DFT results

PET-OMat-S (machine-learned potential) gives Sc<sub>2</sub>Ti<sub>2</sub>Cu<sub>8</sub>InGa<sub>3</sub> in I4/mmm a volume of the conventional unit cell (32 atoms) of 490.4 Å³. PBEsol predicts that Lu<sub>2</sub>PN<sub>2</sub> in I4/mmm has a volume of the conventional unit cell (10 atoms) of 151.9 Å³. r2SCAN predicts that SrZr(PO4)2 in C2/m has a unit-cell volume (24 atoms) of 335.5 Å³. r2SCAN predicts that Cu2GeS2Se in Imm2 has a unit-cell volume (12 atoms) of 232.0 Å³.